Calculated properties

Calculations on holes in cubic double perovskite Sr2MgTeO6 [Fm-3m] with HSE06+SOC yield a highest power factor over relaxation time (300 K) of 31 ×10¹⁰ W/(m K² s), a highest power factor over relaxation time (600 K) of 61 ×10¹⁰ W/(m K² s) and a highest power factor over relaxation time (900 K) of 76 ×10¹⁰ W/(m K² s).